Computed values

| Crystal | Space group | Functional | Result |
|---|---|---|---|
| Ga5Cu6Sc3 | #71 | r²SCAN | shortest Cu–Ga distance 2.40 Å; shortest Sc–Cu distance 2.84 Å |
| Pd2Ni2TiHf2As4 | #6 | r²SCAN | shortest Ni–As distance 2.37 Å; shortest Pd–As distance 2.44 Å; shortest Hf–As distance 2.59 Å; shortest Ti–As distance 2.64 Å |
| Ni8ZrMg3 | #160 | r²SCAN | distance between nearest nickel atoms 2.38 Å; shortest Mg–Ni distance 2.75 Å; shortest Zr–Ni distance 2.79 Å |
| Mn2CaRbBr8 | #147 | r2SCAN+U+rVV10 | shortest Mn–Br distance 2.44 Å; shortest Ca–Br distance 2.86 Å; shortest Rb–Br distance 3.85 Å |
| (NH3OH)C3H2O2N9 | P1 | r2SCAN+rVV10 | shortest H–O distance 1.00 Å; shortest H–N distance 1.02 Å; shortest O–N distance 1.24 Å; distance between nearest nitrogen atoms 1.28 Å; shortest C–N distance 1.32 Å |
| PtCoMo2 | #47 | r²SCAN | distance between nearest molybdenum atoms 2.50 Å; shortest Mo–Co distance 2.68 Å; distance between nearest platinum atoms 2.70 Å |
| Hg(SeH)Br | Cm | r2SCAN+rVV10 | shortest H–Se distance 1.49 Å; shortest H–Br distance 2.46 Å; shortest Hg–Br distance 2.56 Å |
| Pt4Pd3Zr2 | #12 | r²SCAN | distance between nearest platinum atoms 2.78 Å; shortest Zr–Pd distance 2.78 Å; shortest Pd–Pt distance 2.80 Å; shortest Zr–Pt distance 2.80 Å |
| TmMnGe | Pnma | r²SCAN | shortest Mn–Ge distance 2.61 Å; shortest Tm–Ge distance 2.93 Å |
| La2Cu4AgSn3 | P-4m2 | r²SCAN | shortest Cu–Sn distance 2.53 Å; shortest Cu–Ag distance 2.60 Å; shortest La–Cu distance 3.36 Å |
| IrRu5W2 | #38 | r²SCAN | distance between nearest ruthenium atoms 2.67 Å; shortest W–Ru distance 2.68 Å; shortest Ru–Ir distance 2.69 Å |
| C4H7CdN3O6S | #2 | r2SCAN+rVV10 | shortest O–H distance 0.97 Å; shortest N–H distance 1.04 Å; shortest C–H distance 1.08 Å; shortest C–O distance 1.25 Å; shortest C–N distance 1.31 Å; shortest C–S distance 1.70 Å |
| BaZnAlGe2 | I-4m2 | r²SCAN | shortest Al–Ge distance 2.59 Å; shortest Zn–Ge distance 2.59 Å; shortest Ba–Ge distance 3.44 Å |
| U2Rh3Si5 | Ibam | r²SCAN | shortest Rh–Si distance 2.36 Å; shortest U–Si distance 2.97 Å |
| NiMn2Si | #119 | r²SCAN | distance between nearest manganese atoms 2.53 Å; shortest Mn–Ni distance 2.53 Å; shortest Mn–Si distance 2.53 Å |
| spinel MgY2S4 | - | r²SCAN | shortest Mg–S distance 2.50 Å; shortest Y–S distance 2.74 Å |
| GaAgSe2 | #115 | r2SCAN+rVV10 | shortest Ga–Se distance 2.43 Å; shortest Ag–Se distance 2.62 Å |
| Pd2CuBaF8 | #2 | r²SCAN | shortest Cu–F distance 1.89 Å; shortest Pd–F distance 1.96 Å; shortest Ba–F distance 2.61 Å |
| C12H6O2S2 | #14 | r2SCAN+rVV10 | shortest C–H distance 1.08 Å; distance between nearest carbon atoms 1.36 Å; shortest C–O distance 1.36 Å; shortest C–S distance 1.71 Å |
| Pd2SrAs | #62 | r²SCAN | shortest Pd–As distance 2.55 Å; shortest Sr–Pd distance 3.05 Å |
| SrCaInN | Cmcm | r²SCAN | shortest Ca–N distance 2.41 Å; shortest Sr–N distance 2.53 Å; distance between nearest indium atoms 2.90 Å |
| AgPt2Mg8 | #44 | r²SCAN | shortest Mg–Pt distance 2.65 Å; shortest Mg–Ag distance 2.76 Å |
| Au3Ti2Zr3 | #193 | r²SCAN | distance between nearest titanium atoms 2.56 Å; shortest Ti–Au distance 2.84 Å; shortest Zr–Au distance 2.87 Å |
| GaIrRuSi | #216 | r²SCAN | shortest Ir–Ga distance 2.57 Å; shortest Ru–Ga distance 2.57 Å; shortest Ru–Si distance 2.57 Å |